First-principles data

According to DFT-r2SCAN, C2FLa2 [C2/m] has a cell volume (Z = 2) of 176.5 Å³ and a volume per atom of 17.65 Å³.
At the DFT-PBEsol level, Bi4CsTe6 [C2/m] shows a cell volume of 3180 Å³ and a number of formula units Z of 8.
At the EAM (force field) level, Co3FeTi4 [Im-3m] shows a cell volume of 226.2 Å³, a number of atoms in the cell of 16 and a volume per atom of 14.14 Å³.
According to DFT-PBEsol, K2SBr5Cl [I4mm] has a cell volume (Z = 2) of 516.6 Å³.
At the DFT-r2SCAN level, AlCNSi [Pmc2_1] shows a cell volume of 166.1 Å³, a number of formula units Z of 4 and a volume per atom of 10.38 Å³.
According to BEEF-vdW, C3Ta2VW [R3m] has a cell volume (hexagonal axes, Z = 3) of 242.1 Å³.
At the PET-OMat-S (machine-learned potential) level, CuInGa3 [P21/m] shows a cell volume of 187.9 Å³ and a number of atoms in the cell of 10.
At the PET-OMAD-S (machine-learned potential) level, N3Ti2Zr [P-3m1] shows a cell volume (Z = 1) of 60.69 Å³.